First-principles data

Task: estimate the DFT-r2SCAN result for KGaAs4 [Pnma].
Answer: net magnetic moment 0.00 μB per formula unit

Task: estimate the DFT-PBEsol result for tetragonal CrB [I41/amd].
Answer: net magnetic moment 0.00 μB per formula unit

Task: estimate the DFT-PBE result for orthorhombic CaMgCrO4 [Fmm2] (remark: not the ground state).
Answer: net moment 0.00 μB/formula unit

Q: What does DFT-r2SCAN give for cubic Ac2CuNiO6 [Fm-3m]?
A: The net moment per formula unit is 1.0 μB.

Q: What does HSE06+D3 give for triclinic MgPd7Se16O40 [P-1]?
A: The total magnetic moment per formula unit is 0.00 μB.

Q: What does DFT-r2SCAN give for hexagonal Zr6VGa2 [P-62m]?
A: The total spin moment is 0.70 μB per formula unit.

Task: estimate the r2SCAN+U result for orthorhombic FeSbO4 [Cmmm].
Answer: total magnetic moment 0.00 μB per formula unit

Q: What does DFT-PBE give for cubic V3Zn3B [Fd-3m]?
A: The net moment is 0.00 μB/formula unit.

Q: What does r2SCAN+U give for rhombohedral CeAc2O4S [R-3m]?
A: The net magnetic moment is 0.00 μB/formula unit.

Q: What does revPBE give for hexagonal Sc2Ni2N3Cl3 [P-6m2] (remark: another spin order may be lower)?
A: The total magnetic moment per formula unit is 2.45 μB.

Task: estimate the DFT-PBEsol result for L12 Ni3Pt [Pm-3m].
Answer: magnetic moment 2.42 μB per formula unit

Q: What does DFT-r2SCAN give for hexagonal LaPt2B [P6_222]?
A: The magnetic moment is 0.00 μB per formula unit.

Task: estimate the r2SCAN+rVV10 result for rhombohedral FeO(OH) [R3m].
Answer: net magnetic moment 0.00 μB/formula unit

Q: What does optB86b-vdW give for orthorhombic KTe3 [Cmcm]?
A: The total magnetic moment is 0.00 μB/formula unit.

Task: estimate the DFT-r2SCAN result for monoclinic MnFe3Ni2 [C2/m] (remark: another spin order may be lower).
Answer: total magnetic moment 12.59 μB per formula unit

Q: What does DFT-PBEsol give for hexagonal Mn3Ge [P6_3/mmc]?
A: The total magnetic moment is 4.40 μB per formula unit.

Task: estimate the r2SCAN+U result for tetragonal Sr2MnRhO6 [I4/m].
Answer: magnetic moment per formula unit 4.24 μB

Q: What does DFT-r2SCAN give for NaTcO(AsO4) [C2/c]?
A: The total magnetic moment per formula unit is 3.00 μB.

Task: estimate the DFT-r2SCAN result for tetragonal In2GeSe [P-4m2].
Answer: total magnetic moment per formula unit 0.00 μB

Task: estimate the r2SCAN+rVV10 result for tetragonal Mn3Co4Al [I4/mmm].
Answer: total magnetic moment 12.01 μB per formula unit

Q: What does r2SCAN+U give for Al2GeV2O10 [Cmcm]?
A: The total magnetic moment is 0.00 μB per formula unit.

Task: estimate the DFT-PBEsol result for LiInCO4 [Pnma].
Answer: total magnetic moment per formula unit 0.00 μB

Q: What does DFT-r2SCAN give for rhombohedral La3MnFe8 [R3m]?
A: The magnetic moment is 21.75 μB per formula unit.

Task: estimate the DFT-r2SCAN result for hexagonal HfMoB4 [P6/mmm].
Answer: total magnetic moment 0.00 μB per formula unit